Calculated properties

PBEsol predicts that neutral Al_As (next to 1 Al and 3 Ga) in Ga3AlN2As2 [Pm] (32-atom cell) has a density of states within about 0.4 eV of the Fermi energy of 0.139 states/eV per atom.

r2SCAN predicts that Na2HfSi2O7 [P-1] has a Na root mean square displacement (1D RMSD) at 0 K of 0.070 Å, a Hf root mean square displacement (1D RMSD) at 0 K of 0.028 Å, a Si root mean square displacement (1D RMSD) at 0 K of 0.040 Å and an O root mean square displacement (1D RMSD) at 0 K of 0.058 Å.

r2SCAN predicts that Ti2W3Pt [P4/mmm] has a modulus of elasticity in shear of 100 GPa and a modulus of elasticity in tension of 263 GPa.

BEEF-vdW predicts that BeTe [F-43m] has a heat of formation of -0.3 eV/atom.

PBEsol predicts that Y2PdCuAl4 [Amm2] has a ρ(300 K) of 27 uOhm cm.

r2SCAN+U predicts that AcCrO4 [I41/amd] has an E(VB) − E(VB−1) in the spin channel of the valence-band maximum of 2.18 eV.

r2SCAN predicts that ScPdAu [I4mm] has a color coordinate L* of 66, a redness (a*) of -10, a CIE b* of -6 and a C* (CIELAB color) of 12.

r2SCAN gives YZn3Al [I4mm] a N_4d(E_F) of Y in states/(eV·Y atom) of 0.80, a N_3d(E_F) of Zn in states/(eV·Zn atom) of 0.010 and a N_3p(E_F) of Al in states/(eV·Al atom) of 0.28.

LDA predicts that Ru substituting for Ir in TiIrAl5 [P4/mmm] (1 in 4) has a density of states within about 0.4 eV of the Fermi energy of 0.434 states/eV per atom.

r2SCAN predicts that Zn2BN2Cl [C2/c] has a hole effective mass (harmonic mean over directions) of 1.145 m_e.

r2SCAN+rVV10 gives Na3AmCl6 [R3] a volume per atom of 26 Å³ per atom.

mBJ gives In4AsSb3 [Pmm2] (-1% biaxial strain in the (001) plane) a calculated energy band gap of 0.2 eV.

r2SCAN predicts that YRh2Ge2 [I4/mmm] (remark: without LO-TO splitting) has a top zone-centre optical mode of 273 cm-1.

r2SCAN gives CaIrIn2Ga2 [Pmma] an average volume of calcium atoms by Bader partitioning of 14.7 Å^3, an average volume of iridium atoms by Bader partitioning of 24.0 Å^3, an average volume of indium atoms by Bader partitioning of 25.0 Å^3 and an average volume of gallium atoms by Bader partitioning of 17.5 Å^3.

r2SCAN predicts that Y2NiRh4B4 [Fmmm] has an EFG V_zz (Y) of -8.78 ×10²¹ V/m², an Y quadrupolar asymmetry parameter η_Q of 0.80, an EFG V_zz (Ni) of 0.69 ×10²¹ V/m², a Ni quadrupolar asymmetry parameter η_Q of 0.00, a Ni quadrupolar coupling constant C_Q (absolute value) of 2.68 MHz and a Ni NQR frequency ν_NQR (highest line) of 1.34 MHz.

HSE06 with spin–orbit coupling predicts that conduction electrons in AgAsS [Pnma] has a peak τ-scaled power factor σS²/τ at 300 K under the constraint abs(S) ≥ 100 μV K⁻¹ of 14 ×10¹⁰ W/(m K² s).

r2SCAN gives Y6IrSn2 [P-62m] an EFG V_zz (Sn) of 2.38 ×10²¹ V/m² and a Sn quadrupolar asymmetry parameter η_Q of 0.00.

r2SCAN gives TbPd2Ge [Pnma] a reflectance at a wavelength of 450 nm of 46 %, a reflectance at a wavelength of 550 nm of 54 %, a reflectance at a wavelength of 633 nm of 54 % and a reflectance at a wavelength of 650 nm of 54 %.

optPBE-vdW predicts that La2AsSe [P4/mmm] has a heat of formation of -1.9 eV/atom.

r2SCAN predicts that the Mössbauer signal from 99Ru nuclei in GdRuIrSi2 [I-4m2] has a ruthenium isomer shift referenced to metallic ruthenium of -0.34 mm/s, a quadrupole coupling eQV_zz at the Ru site of 0.08 mm/s, an EFG V_zz (Ru) of 0.98 ×10²¹ V/m² and a Ru quadrupolar asymmetry parameter η_Q of 0.01.

r2SCAN+rVV10 predicts that amorphous Sb33As29S38 (remark: a learned potential made the glass; this method failed its lab check; its conductivities tend to be low) has a κ_AF(600 K) of 0.166 W m⁻¹ K⁻¹.

r2SCAN+rVV10 predicts that Pm-3m Ca3PN(100) on I4/mmm Ca4As2O(001), fit 2 has an ideal work of separation (W_sep) of 1.17 J m-2, a minimum interfacial distance of 2.22 Å and an interface dipole potential of -0.148 eV.

r2SCAN gives Nb2Ru3Pd3 [Pmmm] an imaginary part of the interband dielectric function at 3 eV of 28 and an imaginary part of the interband dielectric function at 5 eV of 8.5.

As measured, SrPt3P (P4/nmm) has a superconducting temperature of 8.4 K (antiperovskite-based tetragonal). PBEsol with spin–orbit coupling gives SrPt3P [P4/nmm] a λ of 1.25, a relative contribution of the three lowest phonon branches to λ of 61 %, a superconducting critical temperature T_c of 7.0 K, an anisotropic T_c of 7.8 K, a McMillan T_c of 7.0 K and a critical temperature T_c estimated with the Allen–Dynes equation of 7.7 K.

r2SCAN+rVV10 shifted to the HSE06 gap gives HgGaSeCl [P3m1] a static refractive index n(0) of 2.43, a high-frequency relative permittivity of 5.93, a RI at 589 nm of 2.71, a Δn (long-wavelength limit) of 0.114, a birefringence at a wavelength of 589 nm of 0.179 and a direct absorption onset at α = 1 μm⁻¹ of 2.43 eV.

r2SCAN gives Ti3AuH3 [Pm-3n] an absorption cross section per unit volume of a small sphere in water from 400 to 700 nm of 18 μm²/μm³ and an absorption cross section per unit volume of a small sphere in water from 700 to 1350 nm of 4.6 μm²/μm³.

r2SCAN gives Be migration by the interstitial mechanism in ZnS [F-43m] (zinc-blende, charge +2) a 3D migration energy barrier E_m of 1.29 eV.

HSE06 gives ilmenite-type MnNiO3 (-3% biaxial strain in the (0001) plane) a lowest ω_opt(Γ) (< 0 if imaginary) of 201.3 cm-1.

r2SCAN+D3(BJ) predicts that Bi4SOSe2Cl4 [Cm] (+3% uniaxial strain along [001]) has a lowest ω_opt(Γ) (< 0 if imaginary) of -32.47 cm-1.

r2SCAN with HSE06 band edges gives V_K in KZn4P3 [R-3m] (in the growth that favours it most) a ΔH_f (E_F = E_VBM + E_g/2) of 0.20 eV.

r2SCAN predicts that neodymium aluminum borate [R32] (remark: 4f levels left out) has a calculated V(∂E_g^dir/∂V) of -2.44 eV and a B of 191 GPa.

r2SCAN+U predicts that Na4MnO4 [P-1] has a volume per atom of 13 Å³ per atom.